Simulation summary

Within rev-vdW-DF2, C14 Os2Sc is found to have a total spin moment per formula unit of 0.00 μB.

Ru4CeSb12 (#204) was studied in RPBE (remark: in its own antiferromagnetic order), where its total spin moment per formula unit equals 0.00 μB.

CaEuF4 (I41/amd) was studied in DFT (r2SCAN), where its total spin moment per formula unit equals 7.00 μB.

Cu3V (#221) was studied in optB88-vdW (remark: another spin order may be lower), where its total spin moment per formula unit equals 3.09 μB.